Computed values

Compound & Space group & Method & Result \\
\hline
Bi2 Ca1 Cs2 Eu1 & P-4m2, no. 115 & r²SCAN+rVV10 & single-axis rms displacement u_rms (Cs, 298 K) 0.190 Å; single-axis rms displacement u_rms (Ca, 298 K) 0.137 Å; single-axis rms displacement u_rms (Eu, 298 K) 0.135 Å; single-axis rms displacement u_rms (Bi, 298 K) 0.137 Å \\
Zr2Al4C5 & R-3m & r2SCAN & single-axis rms displacement u_rms (Zr, 298 K) 0.053 Å; single-axis rms displacement u_rms (Al, 298 K) 0.062 Å; single-axis rms displacement u_rms (C, 298 K) 0.061 Å \\
Pd2 Ta1 & Immm, no. 71 & r2SCAN & single-axis rms displacement u_rms (Ta, 298 K) 0.069 Å; single-axis rms displacement u_rms (Pd, 298 K) 0.071 Å \\
Se1 Zr1 & Pnma, no. 62 & r2SCAN & single-axis rms displacement u_rms (Zr, 298 K) 0.068 Å; single-axis rms displacement u_rms (Se, 298 K) 0.070 Å \\
Rb3W2Cl9 & P63/mmc & r²SCAN+U+rVV10 & single-axis rms displacement u_rms (Rb, 298 K) 0.178 Å; single-axis rms displacement u_rms (W, 298 K) 0.125 Å; single-axis rms displacement u_rms (Cl, 298 K) 0.161 Å \\
Mg3Se2S & Immm & r2SCAN & single-axis rms displacement u_rms (Mg, 298 K) 0.103 Å; single-axis rms displacement u_rms (Se, 298 K) 0.084 Å; single-axis rms displacement u_rms (S, 298 K) 0.087 Å \\
Ac2 O2 Se1 & P-3m1, no. 164 & r2SCAN & single-axis rms displacement u_rms (Ac, 298 K) 0.071 Å; single-axis rms displacement u_rms (O, 298 K) 0.089 Å; single-axis rms displacement u_rms (Se, 298 K) 0.085 Å \\
epsilon-Mg2(PO4)(OH) & - & r2SCAN & single-axis rms displacement u_rms (Mg, 298 K) 0.077 Å; single-axis rms displacement u_rms (H, 298 K) 0.168 Å; single-axis rms displacement u_rms (P, 298 K) 0.065 Å; single-axis rms displacement u_rms (O, 298 K) 0.091 Å \\
Ca6 N2 Se3 & R-3c, no. 167 & r2SCAN & single-axis rms displacement u_rms (Ca, 298 K) 0.098 Å; single-axis rms displacement u_rms (N, 298 K) 0.086 Å; single-axis rms displacement u_rms (Se, 298 K) 0.092 Å \\
β-LiAlH4 & - & r²SCAN+rVV10 & single-axis rms displacement u_rms (Li, 298 K) 0.186 Å; single-axis rms displacement u_rms (Al, 298 K) 0.124 Å; single-axis rms displacement u_rms (H, 298 K) 0.173 Å \\
Au1 I3 Rb1 & C2/m, no. 12 & r²SCAN+rVV10 & single-axis rms displacement u_rms (Rb, 298 K) 0.235 Å; single-axis rms displacement u_rms (Au, 298 K) 0.158 Å; single-axis rms displacement u_rms (I, 298 K) 0.194 Å \\
Sr2NH & R-3m & r2SCAN & single-axis rms displacement u_rms (Sr, 298 K) 0.092 Å; single-axis rms displacement u_rms (N, 298 K) 0.098 Å; single-axis rms displacement u_rms (H, 298 K) 0.185 Å \\
O9 Sc4 V2 & P-3c1, no. 165 & r²SCAN+U & single-axis rms displacement u_rms (Sc, 298 K) 0.067 Å; single-axis rms displacement u_rms (V, 298 K) 0.063 Å; single-axis rms displacement u_rms (O, 298 K) 0.077 Å \\
NaCl-type CsF & - & r2SCAN & single-axis rms displacement u_rms (Cs, 298 K) 0.154 Å; single-axis rms displacement u_rms (F, 298 K) 0.171 Å \\
O4 Sc1 Y1 & Cm, no. 8 & r2SCAN & single-axis rms displacement u_rms (Y, 298 K) 0.061 Å; single-axis rms displacement u_rms (Sc, 298 K) 0.065 Å; single-axis rms displacement u_rms (O, 298 K) 0.074 Å \\
SrRhGe3 & I4mm & r2SCAN & single-axis rms displacement u_rms (Sr, 298 K) 0.092 Å; single-axis rms displacement u_rms (Rh, 298 K) 0.076 Å; single-axis rms displacement u_rms (Ge, 298 K) 0.093 Å \\
Ba2 Fe1 O6 Ta1 & Fm-3m, no. 225 & r²SCAN+U & single-axis rms displacement u_rms (Ba, 298 K) 0.071 Å; single-axis rms displacement u_rms (Fe, 298 K) 0.066 Å; single-axis rms displacement u_rms (Ta, 298 K) 0.052 Å; single-axis rms displacement u_rms (O, 298 K) 0.079 Å \\
F6 Pd1 Zn1 & R-3, no. 148 & r2SCAN & single-axis rms displacement u_rms (Zn, 298 K) 0.089 Å; single-axis rms displacement u_rms (Pd, 298 K) 0.076 Å; single-axis rms displacement u_rms (F, 298 K) 0.110 Å \\
Mg2Te3 & C2/c & r²SCAN+rVV10 & single-axis rms displacement u_rms (Mg, 298 K) 0.147 Å; single-axis rms displacement u_rms (Te, 298 K) 0.125 Å \\
antifluorite Mg2Si & - & r2SCAN & single-axis rms displacement u_rms (Mg, 298 K) 0.097 Å; single-axis rms displacement u_rms (Si, 298 K) 0.082 Å \\
Cl1 Eu1 O3 Se1 & Pnma, no. 62 & r2SCAN & single-axis rms displacement u_rms (Eu, 298 K) 0.111 Å; single-axis rms displacement u_rms (Se, 298 K) 0.120 Å; single-axis rms displacement u_rms (Cl, 298 K) 0.181 Å; single-axis rms displacement u_rms (O, 298 K) 0.148 Å \\
Al1 B2 Li3 O6 & P-1, no. 2 & r2SCAN & single-axis rms displacement u_rms (Li, 298 K) 0.113 Å; single-axis rms displacement u_rms (Al, 298 K) 0.077 Å; single-axis rms displacement u_rms (B, 298 K) 0.080 Å; single-axis rms displacement u_rms (O, 298 K) 0.093 Å \\
Ga4SbAs3 & P-43m & r²SCAN+rVV10 & single-axis rms displacement u_rms (Ga, 298 K) 0.096 Å; single-axis rms displacement u_rms (Sb, 298 K) 0.089 Å; single-axis rms displacement u_rms (As, 298 K) 0.088 Å \\
Bi2 Cl1 O4 Y1 & P4/mmm, no. 123 & r2SCAN & single-axis rms displacement u_rms (Y, 298 K) 0.076 Å; single-axis rms displacement u_rms (Bi, 298 K) 0.075 Å; single-axis rms displacement u_rms (O, 298 K) 0.084 Å; single-axis rms displacement u_rms (Cl, 298 K) 0.131 Å \\